First-principles data

Q: What does r²SCAN+rVV10 give for K4Ba2Bi2O (I4/mmm)?
A: The magnetic moment is 0.00 μB/formula unit.

Q: What does hybrid DFT (HSE06) give for Ge2SiO6 (Ibam)?
A: The total magnetic moment is 0.00 μB per formula unit.

Task: estimate the DFT (r2SCAN) result for CsAu(IO3)4 (C2).
Answer: total moment μ_tot 0.00 μB per formula unit

Task: estimate the DFT (r2SCAN) result for H12CuSnN2O6 (P-1, #2) (remark: other calculations of this phase find no net moment).
Answer: total magnetic moment per formula unit 1.00 Bohr magnetons

Task: estimate the DFT (r2SCAN) result for La2ScN3 (C2/m, #12).
Answer: total moment μ_tot 0.00 μB per formula unit

Q: What does DFT (r2SCAN) give for Cr2Se2ClI (Pmm2, #25)?
A: The total magnetic moment per formula unit is 6.0 Bohr magnetons.

Task: estimate the r²SCAN+U+rVV10 result for AuCr2SbO4 (R3).
Answer: magnetic moment 0.00 μB/formula unit

Task: estimate the DFT (r2SCAN) result for Ta5Nb4Cd3P6S6 (P-62m, #189).
Answer: magnetic moment 0.00 μB/formula unit